Compound  Method  Result
GaN(10-10)/IrTe₂ interface  DFT (r2SCAN)  interface energy 1.64 J/m²
Si(100)/Lu₅Si₃ interface, with La segregation  DFT (r2SCAN)  interface energy 0.65 J/m²
GaN(0001)/TaNi₂Ga interface  DFT (r2SCAN)  interface energy 1.86 J/m²
AlAs(110)/BaSi interface  DFT (r2SCAN)  interface energy -0.21 J/m²
SiGe(100)/TaPd₂ interface  DFT (r2SCAN)  interface energy 0.12 J/m²
Er3Si5 on CdSe(10-10)  DFT (r2SCAN)  interface energy -0.41 J/m²
Si(110)/Ti₃Pt interface  DFT (r2SCAN)  interface energy -0.05 J/m²
Ge(110)/CuS₂ interface  DFT (r2SCAN)  interface energy 0.20 J/m²
Au–Ru bimetal interface  DFT (r2SCAN)  interface energy 1.056 J/m²; work of separation 2.662 J/m²
c-BN(001)/NiGa interface  DFT (r2SCAN)  interface energy 4.42 J/m²
H-terminated diamond(111)/ScAu interface  DFT (r2SCAN)  interface energy 0.15 J/m²
Hf on InAs(110)  DFT (r2SCAN)  interface energy -0.347 J/m²
Si(111)/Ni₂Si interface, with In segregation  DFT (r2SCAN)  interface energy 0.64 J/m²
Si(111)/PdCu interface  DFT (r2SCAN)  interface energy -0.88 J/m²
4H-SiC(0001)/Pd interface  DFT (r2SCAN)  interface energy -0.78 J/m²
Sc on 6H-SiC(0001)  DFT (r2SCAN)  interface energy -0.42 J/m²